Calculated properties

BaSrSc4O8 (P1) was studied in PBEsol, where its cell volume V equals 244.2 Å³ and its number of formula units Z equals 1.
Cu$_6$CaGe$_2$ (P4/mmm, #123) was studied in PBEsol, where its unit cell volume (Z = 1) equals 130.3 Å³ and its volume per atom equals 14.48 Å³.
Ag$_2$AuZr (I$\bar{4}$m2, #119) was studied in PBEsol, where its unit cell volume (Z = 2) equals 142.5 Å³.
BiCuSr (P4/nmm, #129) was studied in SevenNet-0 (machine-learned potential), where its unit cell volume (Z = 2) equals 168.1 Å³ and its volume per atom equals 28.01 Å³.
AlMoTi$_4$ (P4/mmm, #123) was studied in r2SCAN, where its volume of the unit cell (Z = 1) equals 98.18 Å³.
Within r2SCAN+U, LaSc2UO6 (Pmc21) is found to have a cell volume of 264.6 Å³, a number of atoms in the cell of 20 and a volume per atom of 13.23 Å³.
Within SevenNet-l3i5 (machine-learned potential), SrBaNBr (R3m, #160) is found to have a conventional cell volume (hexagonal axes, 12 atoms) of 331.1 Å³.
cubic perovskite BaMoO3 (Pm-3m) was studied in MACE-MPA-0 (machine-learned potential), where its volume of the conventional unit cell (Z = 1) equals 71.53 Å³.
Within PBEsol, Ga$_2$AuRhSr (P4/nmm, #129) is found to have a cell volume (Z = 2) of 197.5 Å³.
CrMoP$_2$ (P6$_3$/mmc, #194) was studied in r2SCAN, where its cell volume equals 114.7 Å³, its number of atoms in the cell equals 8 and its volume per atom equals 14.34 Å³.
NbTaGe (P$\bar{6}$2m, #189) was studied in HSE06, where its volume of the unit cell (9 atoms) equals 151.7 Å³ and its volume per atom equals 16.85 Å³.
Within r2SCAN, Ru3NiGe4 (Pm) is found to have a unit cell volume of 115.3 Å³ and a number of atoms in the cell of 8.